Simulation summary

Formula  Symmetry  Theory  Average volume per atom [A^3/atom]
Cu<sub>2</sub>AsO<sub>4</sub>  I4<sub>1</sub>/amd, #141  r2SCAN+U  11.1